DFT results

Sn<sub>2</sub>SiTe<sub>6</sub> (C2/c), temperature: 600, bands: hse06, carriers: holes, doping: 19; strained cells' stresses (r²SCAN+rVV10); longitudinal modulus used as AMSET input: 29 GPa
Zr2N2Se (P63/mmc); strained cells' stresses (r²SCAN); longitudinal modulus used as AMSET input: 261 GPa